Computed values

We ran a learned potential, harmonic, at constant volume, on a structure that the potential relaxed and DFT didn't on hexagonal RbAgSe (P63/mmc, #194) (element: Rb) and found that its harmonic phonon heat capacity at 298 K calculated with a machine-learned potential is 73.2 J/(mol K).

When Zr2Zn (I4/mmm) is calculated with a learned potential, harmonic, at constant volume, on a structure that the potential relaxed and DFT didn't, the harmonic phonon heat capacity at 298 K calculated with a machine-learned potential is 71.7 J/(mol K).

We ran a learned potential, harmonic, at constant volume, on a structure that the potential relaxed and DFT didn't on rhombohedral Re3SnAs6 (R-3m, #166) (element: Sn) and found that its harmonic phonon heat capacity at 298 K calculated with a machine-learned potential is 232 J/(mol K).

When tetragonal Hf3Ge2 (P4/mbm, #127) (element: Ge) is calculated with a learned potential, harmonic, at constant volume, on a structure that the potential relaxed and DFT didn't, the harmonic phonon heat capacity at 298 K calculated with a machine-learned potential is 119.0 J/(mol K).